Calculated properties

formula & space group & theory & enthalpy of mixing ΔH$_{mix}$ from the R$\bar{3}$m end members Cs$_5$CuSb$_2$ and Rb$_5$CuSb$_2$ [meV atom⁻¹] \\
\hline
rhombohedral CuRbCs$_4$Sb$_2$ & No. 166 & DFT-HSE06 & 15.41 \\